* RuAg2CuO4 in P2/m, on the lattice of FeAg2CuO4: r2SCAN density of states within about 0.2 eV of the Fermi level 0.371 states/eV per atom, spin polarisation near the Fermi level -5.41 %, largest spin moment on one atom 1.300 μB
* monoclinic YAu₂(SO₄)₄ in C2/m: r2SCAN energy above hull 16 meV/atom, cohesive energy 4.40 eV/atom, density 4.51 g/cm³, formation energy with spin-orbit coupling -1.436 eV/atom
* hexagonal Sc₂FeGa₃ in P6₃/mmc: r2SCAN nearest neighbours (Fe–Ga) 2.57 Å, nearest neighbours (Sc–Ga) 2.94 Å
* 1T-ZrSe2 in P-3m1, Ta on Zr's site: r²SCAN+rVV10 with HSE06 band edges unpaired electrons (charge +1) 0.00, unpaired electrons (charge 0) 1
* Al2CS in I-42d, electrons: HSE06 with spin–orbit coupling highest power factor over relaxation time (with a coefficient of at least 100 microvolt per K, 300 K) 2.5 ×10¹⁰ W/(m K² s), highest power factor over relaxation time (with a coefficient of at least 100 microvolt per K, 600 K) 12 ×10¹⁰ W/(m K² s), highest power factor over relaxation time (with a coefficient of at least 100 microvolt per K, 900 K) 30 ×10¹⁰ W/(m K² s)
* tetragonal Bi₂OSe₂ in P4/nmm: HSE06 with spin–orbit coupling undoped conductivity over relaxation time (a, 300 K) 0.0015 ×10¹⁸ per Ω m s, undoped conductivity over relaxation time (a, 600 K) 0.29 ×10¹⁸ per Ω m s, undoped conductivity over relaxation time (a, 900 K) 1.9 ×10¹⁸ per Ω m s
* a-In₂O₃-SnO₂ (43.8 mol% SnO₂, balance In₂O₃): r²SCAN with HSE06's shift (remark: a learned potential made the glass) refractive index at 633 nm 2.134
* petalite (LiAlSi₄O₁₀): r2SCAN elastic constant (C11) 180 GPa, elastic constant (C12) 5.2 GPa, elastic constant (C13) 56.4 GPa, elastic constant (C22) 92.8 GPa, elastic constant (C23) 2.6 GPa, elastic constant (C33) 133 GPa
* tetragonal MgAlIn₂ in I4̄m2, ε_biax = +1.5% in the (001) plane: MACE-MPA-0 (machine-learned potential) lowest optical phonon at the zone centre (negative if imaginary) 77.31 cm⁻¹
* tetragonal ZrV₅C₆ in P4/mmm: rMS-RPBEl (remark: doubtful: it includes the strain energy of another functional's geometry) formation energy -0.4 eV/atom
* triclinic C₁₂H₉BrN₂O in P1̄: r²SCAN+rVV10 quadrupole coupling size (Br) 539 MHz, highest NQR line (Br) 270 MHz
* monoclinic Mg₂CdZn₂O₅ in C2: revPBE0 calculated widest gap near the Fermi level 3.695 eV, calculated gap between filled and empty levels 3.695 eV
* trigonal MgHg₅Te₆ in P3m1, +1.5% uniaxial strain parallel to [112̄0]: r2SCAN mean transverse strain -0.530 %
* tetragonal UIrSi₃ in I4mm: r2SCAN density 9.96 g/cm³
* CaF2 in Fm-3m, O on F's site: HSE06 transition level above valence band (0/-1) 4.19 eV, transition level below conduction band (0/-1) 5.26 eV
* monoclinic GaH₂(BH₄) in C2/c: r²SCAN and r²SCAN+rVV10 electronic permittivity 2.94, refractive index 1.72, birefringence 0.136, reflectance below the gap 0.069, electronic polarisability 7.32 Å³ per formula unit, highest polar longitudinal frequency 2531 cm-1
* tetragonal YSc₂InC in P4/mmm: r2SCAN reflectance (450 nm) 56 %, reflectance (550 nm) 51 %, reflectance (633 nm) 44 %, reflectance (650 nm) 43 %
* monoclinic LiCeClF₄ in C2/m: HSE06 calculated least direct gap 2.47 eV, calculated band gap with spin-orbit coupling 2.35 eV, calculated least direct gap with spin-orbit coupling 2.37 eV
* cubic K₂RbIrH₆ in Fm3̄m: HSE06+BSE refractive index at 589 nm with excitons 2.014
* orthorhombic La₆AlSi₂ in Immm: r2SCAN nearest neighbours (Si–Si) 2.37 Å, nearest neighbours (La–Si) 3.08 Å, nearest neighbours (La–Al) 3.26 Å
* NaTbSiS4 in P21/m: r²SCAN shifted to the HSE06 gap (remark: 4f levels left out) onset of direct absorption at 1 per μm 3.92 eV, calculated onset above band gap 0.58 eV, onset of direct absorption at 10 per μm 4.47 eV, direct absorption at 589 nm 0.00 per μm, efficiency of an ideal solar cell 0.5 μm thick by direct absorption 0.3 %
* orthorhombic Zr₆Zn₅In in Immm: r2SCAN unscreened plasma energy of free electrons 2.50 eV, least unscreened plasma energy over polarisations 2.09 eV, lowest plasmon 14.86 eV, sunlight absorbed by an opaque piece 45 %, daylight through a 10 nm film 19 %, width of hyperbolic range 0.00 eV
* monoclinic Cu₂Pd₅ in C2/m: r2SCAN density 11.10 g/cm³, mean distance to the nearest neighbour 2.655 Å, lattice constant a 8.540 Å, lattice constant b 3.820 Å, lattice constant c 6.121 Å, β of the conventional cell 99.00 °
* HgMn5Br12 in C2/m: HSE06 calculated band gap 3.2 eV